DFT results

| Crystal | Space group | System | Method | Remark | Result |
|---|---|---|---|---|---|
| orthorhombic CsP7 (110) surface | Pbcm, orthorhombic | top layer 2 Cs, then P, from the bulk band edges | HSE06 hybrid DFT | - | E_vac − E_VBM 3.6 eV |
| SiO2 (001) (P4_12_12)/NaErS2 (10-14) (R-3m) interface | - | - | r2SCAN+rVV10 | - | minimum distance across the interface d_min 2.11 angstrom |
| antifluorite Li6CoO4 | - | - | r2SCAN+U shifted to the HSE06 gap | - | refractive index perpendicular to the c axis at 589 nm 1.75; n (E ∥ c, λ = 589 nm) 1.72 |
| monoclinic Ti4Mn2In5 | P2/m, monoclinic | - | r2SCAN meta-GGA | - | number of electrons in occupied 5p states per In atom 2.3; centroid of the occupied In 5p PDOS (EF = 0) -3.15 eV |
| rhombohedral BeCd2ZnS4 | R3m, rhombohedral | uniaxially strained by -2.4% along [11-20] | r2SCAN meta-GGA | - | softest optical mode frequency at q = 0 (negative if unstable) 30.60 cm⁻¹; mean clamped-ion dielectric constant 5.412; n∞ (orientational average) 2.326 |
| tetragonal CaCuBi2 | P4/nmm, tetragonal | - | r2SCAN+rVV10 | - | bandwidth of hyperbolic dispersion 0.08 eV; mean imaginary part of the interband dielectric function from 800 to 2500 nm 36 |
| orthorhombic MnRu6Si5 | Cmmm, orthorhombic | - | r2SCAN meta-GGA | - | average Bader volume of Mn 9.1 Å^3; average Bader volume of Ru 15.3 Å^3; average Bader volume of Si 9.8 Å^3 |
| AlNb0.75Ta0.25O4 | C2/m, monoclinic | chemically disordered alloy | HSE06 hybrid DFT | - | conduction band edge near k = (0.45, 0, 0.31) relative to the VBM 5.20 eV; conduction band edge near k = (0.83, 0, −0.17) relative to the VBM 5.28 eV; conduction band edge near k = (0.03, 0.43, 0.48) relative to the VBM 5.51 eV; conduction band edge near k = (0.11, 0.42, −0.3) relative to the VBM 5.52 eV |
| CrSb (0001) (P6_3/mmc)/Se (10-10) (P3_121) interface, fit 2 | - | - | r2SCAN+rVV10 | - | minimum distance across the interface d_min 2.54 angstrom; interfacial dipole energy -1.98 eV |
| junction between Zn0.1875Cd0.4375Mg0.375S and Hg0.375Zn0.3125Cd0.3125S on ZnSe(001) | - | - | HSE06 with spin–orbit coupling | - | conduction band discontinuity ΔEc (positive if higher in Hg0.375Zn0.3125Cd0.3125S) -0.824 eV; valence band discontinuity ΔEv (positive if higher in Zn0.1875Cd0.4375Mg0.375S) -0.597 eV; calculated energy gap of Zn0.1875Cd0.4375Mg0.375S 3.030 eV; calculated energy gap of Hg0.375Zn0.3125Cd0.3125S 1.609 eV |
| monoclinic AgFe4F14 | P2_1/m, monoclinic | - | r2SCAN+U | - | net magnetization 0.0 μ_B/atom |
| Nd3Au3Bi4 | I-43d | (110) surface, another cut | r2SCAN+rVV10 | may be polar | surface energy per unit area 1.1 J m-2 |
| wolframite-type MgMoO4 | P2/c | - | DFT (PBEsol) | - | VRH shear modulus G 38.38 GPa; modulus of elasticity (Hill average) 105.3 GPa; Hill-averaged Poisson ratio 0.372; vL (polycrystal) 6.335 km/s; aggregate shear-wave velocity VS 2.860 km/s |
| MgAg3Au2 | Cmmm | - | r2SCAN meta-GGA | - | enthalpy of formation -0.2 eV per atom |
| SrAu2O4 | I41/a | Au vacancy, in equilibrium with the phases into which the crystal would decompose | r2SCAN with HSE06 band edges | - | formation energy at the VBM for charge state +3 3.85 eV; formation energy at the VBM for charge state +1 3.37 eV; formation energy at the VBM for charge state 0 4.27 eV; formation energy at the VBM for charge state -1 5.99 eV; formation energy at the VBM for charge state -2 8.14 eV; formation energy at the VBM for charge state -3 10.74 eV |
| Ba2Cu | I4/mmm | - | rev-vdW-DF2 | - | atomic volume 40 Å^3/atom |
| tetragonal NiPtCu6 | P4/mmm, tetragonal | - | BEEF-vdW | doubtful: it includes the strain energy of another functional's geometry | PtCu3–NiCu3 mixing energy (Pm-3m endmembers as reference) 6.375 meV/atom |
| monoclinic FeTeSe | P2/m, monoclinic | - | HSE06 hybrid DFT | doubtful: it includes the strain energy of another functional's geometry | enthalpy of formation 0.0 eV per atom |
| hexagonal lithium borocarbide | P6_3/mmc, hexagonal | - | r2SCAN meta-GGA | - | centre of the most intense infrared absorption band 1175 cm⁻¹; intensity of the strongest infrared line 2492 km/mol; combined IR intensity of all vibrational modes 3299 km/mol; highest LO frequency of the IR-active modes 1277 cm⁻¹ |
| InSbS3 | P21/m | - | r2SCAN+rVV10 | - | net magnetization 0.0 μ_B/atom |
| triclinic C4H8N10S8 | P-1, triclinic | - | r2SCAN+D4 | doubtful | average electron effective mass 1.97 mₑ |
| tetragonal Rb2MnF5 | P4/mmm, tetragonal | - | rSCAN | - | net magnetization 0.5 μ_B/atom |
| rhombohedral ordered Rh2As0.8P0.2 | R-3m, rhombohedral | - | r2SCAN meta-GGA | - | average Bader volume of Rh 16.1 Å^3; average Bader volume of As 13.2 Å^3; average Bader volume of P 11.9 Å^3 |
| Ti4Al | Imma | - | r2SCAN meta-GGA | - | electric field gradient (EFG) Vzz at aluminum nuclei -0.24 ×10²¹ V/m²; Al quadrupolar asymmetry parameter ηQ 0.27; Al NQCC (absolute value) 0.849 MHz; highest Al NQR frequency 0.251 MHz |